Computed values

1. cubic Ba4CuSb3O12 (space group Im-3m): r2SCAN optical reflectivity R at 450 nm 15 %, optical reflectivity R at 550 nm 13 %, optical reflectivity R at 633 nm 10 %, optical reflectivity R at 650 nm 11 %
2. monoclinic Ag2Br4Cl (space group C2/m): r²SCAN+rVV10 optical reflectivity R at 450 nm 25 %, optical reflectivity R at 550 nm 22 %, optical reflectivity R at 633 nm 22 %, optical reflectivity R at 650 nm 21 %
3. Pd9In2Bi (space group P4/mmm): r2SCAN optical reflectivity R at 450 nm 63 %, optical reflectivity R at 550 nm 65 %, optical reflectivity R at 633 nm 66 %, optical reflectivity R at 650 nm 66 %
4. hexagonal Sc2ZrS3 (space group P63/mmc): r2SCAN optical reflectivity R at 450 nm 46 %, optical reflectivity R at 550 nm 61 %, optical reflectivity R at 633 nm 67 %, optical reflectivity R at 650 nm 67 %
5. tetragonal ordered Mg0.2Zn0.8Ni (space group P4/mmm): r2SCAN optical reflectivity R at 450 nm 42 %, optical reflectivity R at 550 nm 57 %, optical reflectivity R at 633 nm 62 %, optical reflectivity R at 650 nm 63 %
6. monoclinic Zr4Nb3 (space group P21/m): r2SCAN optical reflectivity R at 450 nm 51 %, optical reflectivity R at 550 nm 52 %, optical reflectivity R at 633 nm 60 %, optical reflectivity R at 650 nm 62 %
7. monoclinic Sr2Ni2Ge (space group C2/c): r2SCAN optical reflectivity R at 450 nm 44 %, optical reflectivity R at 550 nm 51 %, optical reflectivity R at 633 nm 54 %, optical reflectivity R at 650 nm 55 %
8. orthorhombic Mg2ZrPd (space group Cmcm): r2SCAN optical reflectivity R at 450 nm 52 %, optical reflectivity R at 550 nm 61 %, optical reflectivity R at 633 nm 64 %, optical reflectivity R at 650 nm 64 %
9. tetragonal BaCu4Zn9 (space group I4/mcm): r2SCAN optical reflectivity R at 450 nm 60 %, optical reflectivity R at 550 nm 62 %, optical reflectivity R at 633 nm 61 %, optical reflectivity R at 650 nm 62 %
10. orthorhombic BaRh3Si6 (space group Cmcm): r2SCAN optical reflectivity R at 450 nm 46 %, optical reflectivity R at 550 nm 47 %, optical reflectivity R at 633 nm 48 %, optical reflectivity R at 650 nm 48 %
11. tetragonal V3Mo2Pd (space group P4/mmm): r2SCAN optical reflectivity R at 450 nm 56 %, optical reflectivity R at 550 nm 62 %, optical reflectivity R at 633 nm 67 %, optical reflectivity R at 650 nm 68 %
12. tetragonal Rh4Ga3Sn (space group I4/mmm): r2SCAN optical reflectivity R at 450 nm 48 %, optical reflectivity R at 550 nm 48 %, optical reflectivity R at 633 nm 49 %, optical reflectivity R at 650 nm 49 %
13. Ti2VRh5 (space group Pbam): r2SCAN optical reflectivity R at 450 nm 61 %, optical reflectivity R at 550 nm 57 %, optical reflectivity R at 633 nm 58 %, optical reflectivity R at 650 nm 58 %
14. monoclinic TaNbAu (space group P21/m): r2SCAN optical reflectivity R at 450 nm 54 %, optical reflectivity R at 550 nm 56 %, optical reflectivity R at 633 nm 60 %, optical reflectivity R at 650 nm 61 %
15. tetragonal V2RhPt (space group P4/mmm): r2SCAN optical reflectivity R at 450 nm 64 %, optical reflectivity R at 550 nm 64 %, optical reflectivity R at 633 nm 66 %, optical reflectivity R at 650 nm 65 %
16. CrO2 (space group Pnma): r²SCAN+U optical reflectivity R at 450 nm 13 %, optical reflectivity R at 550 nm 9 %, optical reflectivity R at 633 nm 21 %, optical reflectivity R at 650 nm 22 %